DFT results

[r2SCAN meta-GGA] Hf1 O1 Zr4 in #15, B in an interstitial position (B_i): interstitial boron binding energy = 0.80 eV, ΔV_rel(B_i) = 9.0 Å³, change in total cell magnetisation on addition of one boron atom = 0.00 Bohr magnetons
[r2SCAN meta-GGA] Co4 Ge1 Ni15 in #123, B in an interstitial position (B_i): interstitial boron binding energy = -0.37 eV, ΔV_rel(B_i) = 8.4 Å³, change in total cell magnetisation on addition of one boron atom = -2.24 Bohr magnetons